First-principles data

r²SCAN predicts that orthorhombic MgAg$_{3}$Zn$_{4}$ in Immm has a 44 component of the elastic stiffness tensor in Voigt notation of 53.9 GPa, a 55 component of the elastic stiffness tensor in Voigt notation of 50.3 GPa and a 66 component of the elastic stiffness tensor in Voigt notation of 53.4 GPa. r2SCAN+U predicts that triclinic Mn$_{5}$Ti(PO$_{4}$)$_{6}$ in P1 has a 44 component of the elastic stiffness tensor in Voigt notation of 58.6 GPa, a 55 component of the elastic stiffness tensor in Voigt notation of 57.0 GPa, a 66 component of the elastic stiffness tensor in Voigt notation of 44.2 GPa, a 14 component of the elastic stiffness tensor in Voigt notation of -0.3 GPa, a 15 component of the elastic stiffness tensor in Voigt notation of -1.9 GPa and a 16 component of the elastic stiffness tensor in Voigt notation of -0.5 GPa. r²SCAN gives tetragonal Hf$_{2}$NbGe in P4/mmm a 11 component of the elastic stiffness tensor in Voigt notation of 181 GPa, a 12 component of the elastic stiffness tensor in Voigt notation of 133 GPa, a 13 component of the elastic stiffness tensor in Voigt notation of 91.4 GPa, a 33 component of the elastic stiffness tensor in Voigt notation of 222 GPa, a 44 component of the elastic stiffness tensor in Voigt notation of 72.2 GPa and a 66 component of the elastic stiffness tensor in Voigt notation of 46.5 GPa. r2SCAN+rVV10 predicts that tetragonal CaAg$_{2}$SnS$_{4}$ in I$\bar{4}$2m has a 11 component of the elastic stiffness tensor in Voigt notation of 69.9 GPa, a 12 component of the elastic stiffness tensor in Voigt notation of 63.6 GPa, a 13 component of the elastic stiffness tensor in Voigt notation of 48.2 GPa, a 33 component of the elastic stiffness tensor in Voigt notation of 43.7 GPa, a 44 component of the elastic stiffness tensor in Voigt notation of 13.1 GPa and a 66 component of the elastic stiffness tensor in Voigt notation of 11.2 GPa. r²SCAN gives tetragonal Fe$_{2}$Pd$_{9}$In in P4/mmm a 11 component of the elastic stiffness tensor in Voigt notation of 226 GPa, a 12 component of the elastic stiffness tensor in Voigt notation of 152 GPa, a 13 component of the elastic stiffness tensor in Voigt notation of 152 GPa, a 33 component of the elastic stiffness tensor in Voigt notation of 223 GPa, a 44 component of the elastic stiffness tensor in Voigt notation of 83.2 GPa and a 66 component of the elastic stiffness tensor in Voigt notation of 84.2 GPa. r²SCAN predicts that monoclinic MnGa in C2/m has a 44 component of the elastic stiffness tensor in Voigt notation of 78.0 GPa, a 55 component of the elastic stiffness tensor in Voigt notation of 32.8 GPa, a 66 component of the elastic stiffness tensor in Voigt notation of 59.2 GPa, a 15 component of the elastic stiffness tensor in Voigt notation of 2.2 GPa, a 25 component of the elastic stiffness tensor in Voigt notation of -19.2 GPa and a 35 component of the elastic stiffness tensor in Voigt notation of 23.2 GPa. r²SCAN gives monoclinic CuP$_{2}$O$_{6}$ in C2/c a 44 component of the elastic stiffness tensor in Voigt notation of 17.3 GPa, a 55 component of the elastic stiffness tensor in Voigt notation of 21.6 GPa, a 66 component of the elastic stiffness tensor in Voigt notation of 38.6 GPa, a 15 component of the elastic stiffness tensor in Voigt notation of 20.8 GPa, a 25 component of the elastic stiffness tensor in Voigt notation of -11.9 GPa and a 35 component of the elastic stiffness tensor in Voigt notation of -5.0 GPa. r2SCAN+rVV10 predicts that triclinic InPSeS$_{3}$ in P1 has a 45 component of the elastic stiffness tensor in Voigt notation of 0.7 GPa, a 46 component of the elastic stiffness tensor in Voigt notation of 1.8 GPa and a 56 component of the elastic stiffness tensor in Voigt notation of 0.5 GPa. r²SCAN gives BaSc2S3 in P-3m1 a 11 component of the elastic stiffness tensor in Voigt notation of 131 GPa, a 12 component of the elastic stiffness tensor in Voigt notation of 37.7 GPa, a 13 component of the elastic stiffness tensor in Voigt notation of 62.2 GPa, a 33 component of the elastic stiffness tensor in Voigt notation of 132 GPa, a 44 component of the elastic stiffness tensor in Voigt notation of 63.8 GPa and a 14 component of the elastic stiffness tensor in Voigt notation of 21.1 GPa. r²SCAN gives tetragonal SrPdAuGa$_{2}$ in P4/nmm a 11 component of the elastic stiffness tensor in Voigt notation of 120 GPa, a 12 component of the elastic stiffness tensor in Voigt notation of 45.8 GPa, a 13 component of the elastic stiffness tensor in Voigt notation of 78.5 GPa, a 33 component of the elastic stiffness tensor in Voigt notation of 104 GPa, a 44 component of the elastic stiffness tensor in Voigt notation of 27.8 GPa and a 66 component of the elastic stiffness tensor in Voigt notation of 9.4 GPa. r2SCAN+U gives monoclinic Ca$_{6}$Co$_{3}$ScO$_{12}$ in C2 a 44 component of the elastic stiffness tensor in Voigt notation of 65.1 GPa, a 55 component of the elastic stiffness tensor in Voigt notation of 107 GPa, a 66 component of the elastic stiffness tensor in Voigt notation of 70.5 GPa, a 15 component of the elastic stiffness tensor in Voigt notation of 38.6 GPa, a 25 component of the elastic stiffness tensor in Voigt notation of -12.7 GPa and a 35 component of the elastic stiffness tensor in Voigt notation of 11.8 GPa. r2SCAN+rVV10 gives triclinic C$_{26}$H$_{28}$CoN$_{4}$O$_{12}$ in P$\bar{1}$ a 11 component of the elastic stiffness tensor in Voigt notation of 31.5 GPa, a 12 component of the elastic stiffness tensor in Voigt notation of 26.8 GPa, a 13 component of the elastic stiffness tensor in Voigt notation of 13.5 GPa, a 22 component of the elastic stiffness tensor in Voigt notation of 34.3 GPa, a 23 component of the elastic stiffness tensor in Voigt notation of 17.4 GPa and a 33 component of the elastic stiffness tensor in Voigt notation of 43.6 GPa. r2SCAN+rVV10 gives monoclinic NbIrSe$_{4}$ in Cm a 44 component of the elastic stiffness tensor in Voigt notation of 45.4 GPa, a 55 component of the elastic stiffness tensor in Voigt notation of 15.5 GPa, a 66 component of the elastic stiffness tensor in Voigt notation of 25.6 GPa, a 15 component of the elastic stiffness tensor in Voigt notation of -0.5 GPa, a 25 component of the elastic stiffness tensor in Voigt notation of -9.4 GPa and a 35 component of the elastic stiffness tensor in Voigt notation of -37.8 GPa. r²SCAN predicts that monoclinic CaMnAl$_{11}$ in C2/m has a 44 component of the elastic stiffness tensor in Voigt notation of 50.5 GPa, a 55 component of the elastic stiffness tensor in Voigt notation of 44.4 GPa, a 66 component of the elastic stiffness tensor in Voigt notation of 45.2 GPa, a 15 component of the elastic stiffness tensor in Voigt notation of -1.8 GPa, a 25 component of the elastic stiffness tensor in Voigt notation of -5.7 GPa and a 35 component of the elastic stiffness tensor in Voigt notation of 0.3 GPa. r²SCAN gives orthorhombic TiMnAl in Amm2 a 11 component of the elastic stiffness tensor in Voigt notation of 224 GPa, a 12 component of the elastic stiffness tensor in Voigt notation of 36.2 GPa, a 13 component of the elastic stiffness tensor in Voigt notation of 33.5 GPa, a 22 component of the elastic stiffness tensor in Voigt notation of 226 GPa, a 23 component of the elastic stiffness tensor in Voigt notation of 30.7 GPa and a 33 component of the elastic stiffness tensor in Voigt notation of 219 GPa. r²SCAN gives orthorhombic Sc$_{5}$MgAg$_{6}$ in Immm a 11 component of the elastic stiffness tensor in Voigt notation of 138 GPa, a 12 component of the elastic stiffness tensor in Voigt notation of 72.1 GPa, a 13 component of the elastic stiffness tensor in Voigt notation of 42.4 GPa, a 22 component of the elastic stiffness tensor in Voigt notation of 105 GPa, a 23 component of the elastic stiffness tensor in Voigt notation of 71.4 GPa and a 33 component of the elastic stiffness tensor in Voigt notation of 140 GPa.